First-principles data

Formula  Space group  Functional  Net moment per formula unit [μB]
PuGe3  P4/mmm  PBEsol+SOC  0.00
Cu2Sr6O9  P4/mnc  r²SCAN+U  0.00
VNaO2F2  I41md  r²SCAN+rVV10  0.00
TlLuYCl7  R3  hybrid DFT (HSE06)  0.00